## lanthanum metaborate [#5]
HSE results
calculated band-gap energy: 6.50 eV

## ordered BaTe0.25S0.75 [#221]
PET-OMAD-S (machine-learned potential) results
bulk modulus: 41 GPa

## V2Be3Ge [#194], no spin
r²SCAN results
V/N: 10.5 Å^3/atom

## rocksalt calcium monoselenide, at 1 GPa
GGA-PBEsol results
V/N: 24.8 Å^3/atom